First-principles data

InCrF6 [No. 148]; derived from VASP (r²SCAN) and from the RPA on formation and cohesion (on r²SCAN's orbitals); excess of the RPA's formation energy over the functional's: 0.18 eV per atom